Computed values

Task: estimate the HSE06 result for a La5PtZn4(110) slab in No. 123 (10.5 Å thick film).
Answer: calculated VBM–CBM gap 0.0 eV

Q: What does GGA-PBEsol give for PbCd2ZnSe4 in Pm (+1.2% biaxial strain in the (001) plane)?
A: The calculated VBM–CBM gap is 0.5 eV.

Q: What does HSE06 give for Ti5Al11 in No. 99 (+1.2% [110] uniaxial strain)?
A: The calculated VBM–CBM gap is 0.0 eV.

Task: estimate the GGA-PBEsol result for YCu5Te in No. 123.
Answer: calculated VBM–CBM gap 0.0 eV

Q: What does r²SCAN+rVV10 give for AgSbS3 in No. 148?
A: The calculated VBM–CBM gap is 0.5 eV.

Q: What does GGA-PBEsol give for alpha-Rh2O3?
A: The calculated VBM–CBM gap is 0.6 eV.
As measured, it has a band gap of 1.4 eV (I).

Task: estimate the PBE0 result for RbNaAuSb in No. 40.
Answer: calculated VBM–CBM gap 1.9 eV

Q: What does LDA+U give for a VGeO4(110) slab in No. 109 (6.6 Å thick film)?
A: The calculated VBM–CBM gap is 1.5 eV.